DFT results

## Co$_{66}$Ta$_{17}$Ga$_6$B$_{11}$ glass (at.%)
r²SCAN results
remark: a learned potential made the glass
vibrational contribution to the entropy at 300 K: 3.51 k_B per atom
ZPE: 40.6 meV atom⁻¹

## Fe$_{56}$Nb$_{16}$Ta$_{12}$Si$_{16}$ glass (at.%)
r²SCAN results
remark: a learned potential made the glass
vibrational contribution to the entropy at 300 K: 3.56 k_B per atom
ZPE: 37.8 meV atom⁻¹

## amorphous Ta$_2$O$_5$–TiO$_2$–SiO$_2$ (61.3 mol% Ta$_2$O$_5$, 22.6 mol% TiO$_2$, 16.1 mol% SiO$_2$)
r2SCAN+rVV10 results
remark: a learned potential made the glass
vibrational contribution to the entropy at 300 K: 2.35 k_B per atom
ZPE: 75.1 meV atom⁻¹

## amorphous C45Si26H22N7 at 2.226 g/cm³
r2SCAN+rVV10 results
remark: a learned potential made the glass
vibrational contribution to the entropy at 300 K: 1.022 k_B per atom
ZPE: 157 meV atom⁻¹

## amorphous SnO$_2$–ZnO–In$_2$O$_3$ (62.6 mol% SnO$_2$, 25.7 mol% ZnO, 11.7 mol% In$_2$O$_3$)
r2SCAN+rVV10 results
remark: a learned potential made the glass
vibrational contribution to the entropy at 300 K: 2.54 k_B per atom
ZPE: 64.9 meV atom⁻¹

## amorphous SiO$_2$–Al$_2$O$_3$ (97.4 mol% SiO$_2$, 2.6 mol% Al$_2$O$_3$)
r2SCAN+rVV10 results
remark: a learned potential made the glass; the cells have voids
vibrational contribution to the entropy at 300 K: 1.66 k_B per atom
ZPE: 105 meV atom⁻¹

## Co$_{67}$Hf$_{20}$Nb$_{13}$ glass (at.%)
r²SCAN results
remark: a learned potential made the glass
vibrational contribution to the entropy at 300 K: 4.05 k_B per atom
ZPE: 31.1 meV atom⁻¹

## amorphous Fe80P20
r²SCAN results
remark: a learned potential made the glass
vibrational contribution to the entropy at 300 K: 3.40 k_B per atom
ZPE: 39.8 meV atom⁻¹

## Fe$_{64}$Al$_{17}$B$_{19}$ glass (at.%)
r²SCAN results
remark: a learned potential made the glass
vibrational contribution to the entropy at 300 K: 2.86 k_B per atom
ZPE: 51.1 meV atom⁻¹

## amorphous Si$_{0.84}$B$_{0.16}$O$_{0.61}$N$_{0.87}$
r2SCAN+rVV10 results
remark: a learned potential made the glass
vibrational contribution to the entropy at 300 K: 1.29 k_B per atom
ZPE: 114 meV atom⁻¹

## Fe$_{67}$Co$_{18}$Nb$_8$B$_7$ glass (at.%)
r²SCAN results
remark: a learned potential made the glass; some cells are partly ordered
vibrational contribution to the entropy at 300 K: 3.38 k_B per atom
ZPE: 40.5 meV atom⁻¹

## amorphous ZnO–WO$_3$–GeO$_2$ (69 mol% ZnO, 19 mol% WO$_3$, 12 mol% GeO$_2$)
r2SCAN+rVV10 results
remark: a learned potential made the glass
vibrational contribution to the entropy at 300 K: 2.72 k_B per atom
ZPE: 65.9 meV atom⁻¹

## amorphous Si$_{0.58}$Al$_{0.15}$B$_{0.14}$Sr$_{0.13}$O$_{0.94}$N$_{0.53}$
r2SCAN+rVV10 results
remark: a learned potential made the glass
vibrational contribution to the entropy at 300 K: 1.65 k_B per atom
ZPE: 103 meV atom⁻¹

## amorphous Y$_2$O$_3$–HfO$_2$ (37 mol% Y$_2$O$_3$, 63 mol% HfO$_2$)
r2SCAN+rVV10 results
remark: a learned potential made the glass
vibrational contribution to the entropy at 300 K: 2.54 k_B per atom
ZPE: 62.8 meV atom⁻¹

## Fe$_{77}$B$_{23}$ glass (at.%)
r²SCAN results
remark: a learned potential made the glass
vibrational contribution to the entropy at 300 K: 2.92 k_B per atom
ZPE: 50.7 meV atom⁻¹

## amorphous TiO$_2$–HfO$_2$–ZrO$_2$ (39 mol% TiO$_2$, 37 mol% HfO$_2$, 24 mol% ZrO$_2$)
r2SCAN+rVV10 results
remark: a learned potential made the glass
vibrational contribution to the entropy at 300 K: 2.24 k_B per atom
ZPE: 71.1 meV atom⁻¹